LiPt2CdH [P4/mmm, tetragonal] by r²SCAN → optical dielectric constant (real part, 633 nm) -0.15, ε″(633 nm) 14
BaPd2InSb [P4/nmm, tetragonal] by r²SCAN → optical dielectric constant (real part, 633 nm) -6.7, ε″(633 nm) 8.2
SrRh4Sb2 [P42/mnm, tetragonal] by r²SCAN → optical dielectric constant (real part, 633 nm) -7.7, ε″(633 nm) 25
EuMn2O8 [P-3m1, trigonal] by r²SCAN+rVV10 → optical dielectric constant (real part, 633 nm) 7.8, ε″(633 nm) 0.66